## Ca₄Mg₄Ru₃H₂₂ (P4̄3m)
r²SCAN shifted to the HSE06 gap results
n(0): 2.06
ε∞: 4.26
refractive index n (λ = 589 nm): 2.12
Abbe number: 27
direct-transition absorption onset at α = 1 × 10⁴ cm⁻¹: 4.30 eV
calculated absorption onset relative to the band gap: 0.41 eV